{"formula": "1T-NbS2", "sg": "P-3m1", "xc": "r²SCAN+D3(BJ)", "V/N [Å³/atom]": 19.3}
{"formula": "K₂NaCdI₆", "sg": "P1, No. 1", "xc": "r²SCAN+rVV10", "V/N [Å³/atom]": 39.5}
{"formula": "GaAlTe2", "sg": "P-6m2", "xc": "GW (G0W0 from r²SCAN)", "theoretical band gap E_g [eV]": 1.53}
{"formula": "C₁₂H₈N₂O₆S", "sg": "P2₁, No. 4", "xc": "r²SCAN+rVV10", "C 2p orbital occupancy per atom": 2.8, "centre of gravity of the occupied C 2p states with respect to the top of the valence band [eV]": -4.22, "H 1s orbital occupancy per atom": 0.7, "centre of gravity of the occupied H 1s states with respect to the top of the valence band [eV]": -5.19, "O 2p orbital occupancy per atom": 4.5, "centre of gravity of the occupied O 2p states with respect to the top of the valence band [eV]": -3.09}
{"formula": "LaYNpO₆", "sg": "P3̄1c, No. 163", "xc": "r²SCAN+U", "net magnetic moment μ [μ_B/atom]": 0.11}
{"formula": "MgMnB₄", "sg": "Pbam, No. 55", "xc": "r²SCAN", "N_3d(E_F) of Mn in states/(eV·Mn atom)": 0.45, "N_2p(E_F) of B in states/(eV·B atom)": 0.038}
{"formula": "Sr₃Ag₇Al₂", "sg": "R3̄m, No. 166", "xc": "r²SCAN", "N_4d(E_F) of Sr in states/(eV·Sr atom)": 0.80, "N_4d(E_F) of Ag in states/(eV·Ag atom)": 0.048, "N_3p(E_F) of Al in states/(eV·Al atom)": 0.50}
{"formula": "SrCaN₂", "sg": "C2/m, No. 12", "xc": "r²SCAN", "magnitude of C_Q(Ca) [MHz]": 3.98, "highest Ca NQR frequency [MHz]": 0.801}
{"formula": "Cs5GeAs3", "sg": "Pnma", "xc": "r²SCAN+rVV10", "root-mean-square displacement of arsenic atoms along a at 298 K [Å]": 0.142, "root-mean-square displacement of arsenic atoms along b at 298 K [Å]": 0.162, "298 K rms displacement ⟨u_c²⟩^(1/2) of arsenic atoms [Å]": 0.154}
{"formula": "AgAl3As2Se2", "sg": "P-4m2", "case": "at 600 K", "xc": "r²SCAN", "median group velocity of heat-carrying phonons along the direction of lowest thermal conductivity [km/s]": 1.6, "median lifetime of heat-carrying phonons along the direction of lowest thermal conductivity [ps]": 7.7}
{"formula": "BaSr₂(PO₄)₂", "sg": "R3̄m, No. 166", "xc": "r²SCAN, without spin-orbit coupling, over all directions", "effective mass of electrons [m_0]": 1.10}
{"formula": "MgZn₇Se₈", "sg": "F4̄3m, No. 216", "case": "hafnium atom occupying a magnesium lattice site (Hf_Mg)", "xc": "DD-RSH-CAM", "remark": "further charges may be stable", "spectral width of the emission at T = 300 K (h⁺ capture, initial q = +1) [eV]": 0.28}
{"formula": "LiCaNpO₅", "sg": "C2/c, No. 15", "xc": "r²SCAN", "effective mass of holes in the b direction [m_0]": 2.0, "hole effective mass at 18 degrees from the crystallographic a direction [m_0]": 2.2, "valence-band hole effective mass at an angle of 18° to the reciprocal axis c* [m_0]": 4.5}
{"formula": "NaInSnSe₄", "sg": "I4̄, No. 82", "xc": "r²SCAN+rVV10", "V/N [Å³/atom]": 30.7}
{"formula": "In2SeS", "sg": "P2/m", "xc": "GW (G0W0 from r²SCAN)", "theoretical band gap E_g [eV]": 2.21}
{"formula": "KTl₂PuF₆", "sg": "C2/m, No. 12", "xc": "HSE", "theoretical band gap E_g [eV]": 2.11}